| crystal | theory | electron Fröhlich coupling constant α | large electron polaron binding energy [meV] | phonon-renormalised electron mass (Fröhlich polaron) [mₑ] | Fröhlich α_h | hole Fröhlich polaron binding energy E_pol [meV] |
|---|---|---|---|---|---|---|
| chalcopyrite-type CuPN₂ | r2SCAN+rVV10 | 0.51 | 52.3 | 0.455 | 1.33 | 138.6 |